Calculated properties

La2NbAg (P-1) by r2SCAN meta-GGA (remark: the magnetic order is undecided) → magnetic moment 0.3 μB/atom
WMo3N6 (Cm) by r2SCAN meta-GGA → magnetic moment 0.0 μB/atom
NaAgFe2S4 (P2_1) by r2SCAN meta-GGA → magnetic moment 1.2 μB/atom
C6H18Cr2N12 (R-3), +1.6% uniaxial strain along [1-100] by vdW-DF-C09 → magnetic moment 0.2 μB/atom
chromium dioxide (CrO2) (Pa-3) by r2SCAN meta-GGA → magnetic moment 0.7 μB/atom; vs lab value: CrO2 (P42/mnm): saturation moment per atom = 0.677 μB (extrapolated to 0 K)
Ni9Rh2Cu (P4/mmm) by r2SCAN meta-GGA → magnetic moment 0.7 μB/atom
Hf5Au6In7 (P3m1) by r2SCAN meta-GGA → magnetic moment 0.0 μB/atom
Bi2Sb2C3H6Te5Cl2 (P1) by rev-vdW-DF2 → magnetic moment 0.0 μB/atom
EuGa2Te4 (Cccm) by r2SCAN+rVV10 → magnetic moment 0.0 μB/atom
CuAs2O6 (C2/m) by r2SCAN meta-GGA → magnetic moment 0.0 μB/atom
ScIn3S6 (I4_1/amd) by HSE06 hybrid DFT → magnetic moment 0.0 μB/atom
Y2Ga (Pmmn) by r2SCAN meta-GGA → magnetic moment 0.3 μB/atom
Mn3AsCl2Br (Pm), -1% biaxial strain in the (010) plane by DFT-LDA → magnetic moment 2.1 μB/atom
Zr4Mo3Re3Tc2 (P4/mmm) by r2SCAN meta-GGA → magnetic moment 0.0 μB/atom
Ba2IrInN (P4/mmm) by r2SCAN+rVV10 → magnetic moment 0.0 μB/atom
CaScSn (P4/nmm) by r2SCAN meta-GGA → magnetic moment 0.3 μB/atom